r²SCAN gives Ga3SiCN3 (space group No. 6) a longitudinal e_max of 0.70 C/m2, a maximum longitudinal piezoelectric strain coefficient of 1.9 pC/N, a highest piezoelectric d constant for shear deformation of 3.0 pC/N, a hydrostatic piezoelectric strain coefficient (magnitude) of 0.5 pC/N, a largest longitudinal piezoelectric voltage constant of 19.8 mV m/N and a highest thickness coupling coefficient k_t² of 1.1 %.
PET-OMat-S (machine-learned potential) gives FeBiB2O6 (space group No. 148) (remark: not the ground state) a minimum optical phonon frequency ω_min at the Γ point (imaginary modes negative) of 112.8 cm-1.